According to r2SCAN meta-GGA, HfH2S (space group No. 160) (evaluated at temperature T = 600 K) has a lattice component of thermal conductivity (κ_l) of 11 W m⁻¹ K⁻¹, an isotopically pure κ_ph of 11 W m⁻¹ K⁻¹, a κ_ph with boundary scattering for 100 nm grains of 7.5 W m⁻¹ K⁻¹, a phonon thermal diffusivity of 3.9 mm²/s, a volumetric heat capacity at constant volume of 2.93 MJ/(m³ K) and an anharmonic phonon line width in % of frequency (heat-capacity-weighted average) of 3.9. According to r2SCAN meta-GGA, Mg2Rh3In3 (space group Immm) has a bare Drude plasma energy of 4.46 eV, a smallest principal Drude plasma energy ħω_p of 3.27 eV, a lowest plasmon energy of 14.67 eV, a localised surface plasmon Q factor (−ε_1/ε_2) for 633 nm light of 0.03, a solar absorptance α_s (opaque) of 44 % and a fraction of daylight transmitted by a 10-nm-thick film of 30 %. At the r2SCAN meta-GGA level, Ba3Ir2Ga3 (space group No. 63) shows a reflectivity (450 nm) of 49 %, a reflectivity (550 nm) of 51 %, a reflectivity (633 nm) of 51 % and a reflectivity (650 nm) of 52 %. According to r2SCAN meta-GGA, ordered AlP0.75As0.25 (space group No. 115) ([100] axis strained uniaxially by -0.8%) has a cell volume per atom of 21 Å^3/atom. At the r2SCAN meta-GGA level, Fe3PdPt6 (space group P21/m) shows a main component V_zz of the EFG tensor at Pd of -0.68 ×10²¹ V/m², a η_Q(Pd) of 0.73, a modulus of the palladium nuclear quadrupole coupling e²Qq/h of 10.9 MHz and a highest Pd NQR frequency of 3.00 MHz. According to OFR2, BaSrLaTaO6 (space group No. 8) has a ΔE_f of -3.2 eV per atom. According to r2SCAN meta-GGA, WFe4Pt5 (space group No. 123) has a DOS at E_F of 0.57 per eV per atom. At the r2SCAN+rVV10 level, RbTlSiSeS2 (space group C2/m) shows a nearest-neighbour bond length d(Si–S) of 2.09 Å, a nearest-neighbour bond length d(Si–Se) of 2.23 Å, a nearest-neighbour bond length d(Tl–S) of 2.97 Å and a nearest-neighbour bond length d(Rb–S) of 3.36 Å.